Simulation summary

According to PBEsol+DMFT, Fe3 Ga1 Zn2 (space group P6/mmm, #191) (remark: not the ground state) has an electronic heat capacity coefficient γ of 115.92 mJ/(mol K²).